DFT results

Within r2SCAN meta-GGA, CaEuCu2Sb2 [P-3m1] is found to have a plasma frequency of 1.34 eV, a rms Fermi velocity of 3.47 ×10⁵ m/s, a resistivity times mean free path of 99.1 ×10⁻¹⁶ Ω m², a lowest plasma frequency of 0.64 eV, a highest plasma frequency of 1.58 eV and a resistivity times mean free path along best axis of 72.1 ×10⁻¹⁶ Ω m².

Within r²SCAN+U, BaCo3(P2O7)2 [P21/c] is found to have a bulk over shear modulus of 1.97, a longitudinal sound speed of 6.09 km/s, a transverse sound speed of 3.35 km/s, a mean sound speed of 3.73 km/s, a Debye temperature of 484 K and a minimum lattice thermal conductivity of 1.4 W/(m K).

Pd2InSn [Pmmn] was studied in r2SCAN meta-GGA, where its states at the Fermi level equals 0.46 per eV per atom.

Within HSE06 hybrid DFT, the (110) surface plane of TaMo [P4mm] (film thickness 9.0 Å) is found to have a work function of 4.69 eV.

Within r2SCAN meta-GGA, CuIn4SnS8 [R3m] (T = 300 K) (remark: metallic, and in good metals electrons carry most of the heat; the lattice part leaves out scattering by electrons, so may be too high) is found to have a lattice thermal conductivity within one 100 nm grain (a) of 1.4 W/(m K), a lattice thermal conductivity within one 100 nm grain (b) of 1.4 W/(m K) and a lattice thermal conductivity within one 100 nm grain (c) of 1.3 W/(m K).

Within r2SCAN meta-GGA, BaPdSn [P21/c] is found to have a formation energy of -0.83 eV/atom.

Within r2SCAN meta-GGA, LiNiPaSe3 [P21/m] is found to have a band centre from the valence band top (filled shells, Se 4p) of -3.36 eV.

Electrons in ThRh2 [P63/mmc] was studied in r²SCAN + spin-orbit coupling (remark: The undoped crystal's own electrons and holes change the coefficient by 10 μV/K or more up to 10²¹ per cm³ at 300 K, up to 10²¹ at 600 K and up to 10²¹ at 900 K, and the second set's often at heavier doping and lower temperature too. Those values hang on the overlap, and on giving electrons and holes the same relaxation time. HSE06 gives these bands no gap), where its Seebeck coefficient at 900 K (doping 1e+18 per cm³) equals -6 μV/K, its Seebeck coefficient at 900 K (doping 1e+19 per cm³) equals -6 μV/K, its Seebeck coefficient at 900 K (doping 1e+20 per cm³) equals -8 μV/K and its Seebeck coefficient at 900 K (doping 1e+21 per cm³) equals -24 μV/K.

The (110) surface of Ba2BiScO6 [Fm-3m] was studied in the study of adsorption in HSE06+D4 (starting from r²SCAN's structures), where its adsorption energy of H by HSE06+D4 equals -2.43 eV.

Within r2SCAN meta-GGA, MgBeSe2 [I-42d] is found to have an electron Frohlich coupling of 0.725, an electron polaron binding of 38 meV, an electron polaron mass of 0.44 m_e, a hole Frohlich coupling of 1.12, a hole polaron binding of 58 meV and a mean longitudinal polar phonon of 51 meV.

Within r2SCAN meta-GGA, Ca12Al14O33 [I-4] (remark: signs depend on the cell's orientation) is found to have a second-harmonic coefficient (d31) of 0.12 pm/V and a second-harmonic coefficient (d14) of -0.05 pm/V.

Within r2SCAN meta-GGA, Hf4AgIn [Cmmm] is found to have a mean interband ε2 from 800 to 2500 nm of 34.

Within r2SCAN meta-GGA, Sc4NiIr2 [R-3m] is found to have a ratio of the second-greatest to the greatest of the three principal plasma energies of 1, a share of sunlight that a flat surface absorbs of 47 %, a transmittance of daylight through a film 10 nm thick of 35 %, a plasmonic quality −ε1/ε2 at 800 nm of 0.00, a reflectance at 800 nm of 57 % and a contrast of the reflectance between polarisations at 800 nm of 1 points.

Within r2SCAN meta-GGA, Ba6Y2W3O18 [R-3m] is found to have a rms displacement at 298 K (O, c) of 0.101 Å and a rms displacement at 298 K (O, perpendicular to c) of 0.105 Å.

NiAl(110) on Nb2C(01−12) (anti-CdI2 structure) was studied in r²SCAN+rVV10, where its work of separation equals 3.10 J/m², its work of adhesion (at most twice the metal's surface energy) equals 3.10 J/m², its contact angle equals 57 degrees and its spacing equals 1.87 Å.

Within r2SCAN meta-GGA, Zr5PdIn4 [P4/mmm] is found to have a states at the Fermi level per eV per atom of its element (Zr 4d) of 0.93, a states at the Fermi level per eV per atom of its element (Pd 4d) of 0.31, a states at the Fermi level per eV per atom of its element (In 5s) of 0.018 and a states at the Fermi level per eV per atom of its element (In 5p) of 0.14.